## Ag<sub>2</sub>ScZr<sub>2</sub>S<sub>6</sub> (No. 162)
r²SCAN results
ε′(633 nm): 11
imaginary part of the dielectric function at 633 nm: 2.5

## CrPdPt<sub>2</sub> (No. 123)
r²SCAN results
ε′(633 nm): -9.9
imaginary part of the dielectric function at 633 nm: 17